First-principles data

crystal, method, remark, valence band offset ΔEv (positive if lower in ZrSSe) [eV]
bilayer with ZrSSe on top of WSe₂, r2SCAN+rVV10 with HSE06 band edges, this method failed a lab check: barrier for holes, 1.024